According to HSE, LaY2CuO6 (Pm) (remark: doubtful: it includes the strain energy of another functional's geometry) has a mixing enthalpy with respect to P2/m La3CuO6 and P2/m Y3CuO6 of 28.77 meV per atom.